{"compound": "InSr", "space_group": "Fdd2", "method": "DFT-r2SCAN", "enthalpy of formation [eV/atom]": -0.56}